Within r2SCAN, SrIrAl<sub>6</sub> (P4/mmm) is found to have a mean net atomic charge of Sr from Bader analysis of 1.29 e, a mean net atomic charge of Ir from Bader analysis of -4.50 e and a mean net atomic charge of Al from Bader analysis of 0.53 e.
Within r2SCAN+U+rVV10, InVCl4 (C2/c) is found to have an energy above the convex hull of 136 meV per atom and a D<sub>calc</sub> of 3.25 g/cm³.
Within r2SCAN+U, Zn3CoFe8O16 (P-4m2) is found to have a calculated band-gap energy of 1.28 eV.
Within r2SCAN, Hf<sub>3</sub>NiRhAuAl<sub>3</sub> (P-6) is found to have an abs(C<sub>Q</sub>) for Ni of 9.68 MHz, a highest zero-field quadrupole resonance frequency of the Ni nuclei of 4.84 MHz, a rhodium electric field gradient (V<sub>zz</sub>) of 16.1 ×10²¹ V/m², a rhodium electric field gradient (EFG) asymmetry parameter of 0.00, an aluminum electric field gradient (V<sub>zz</sub>) of -0.86 ×10²¹ V/m² and an aluminum electric field gradient (EFG) asymmetry parameter of 0.51.